DFT results

| formula | symmetry | case | functional | maximum first-shell bond length around lead [Å] | lattice strain perpendicular to the (001) planes [%] |
|---|---|---|---|---|---|
| triclinic SnPb<sub>2</sub>O<sub>4</sub> | No. 1 | (001) plane strained biaxially by +4.5% | r2SCAN+rVV10 | 2.280 | -4.156 |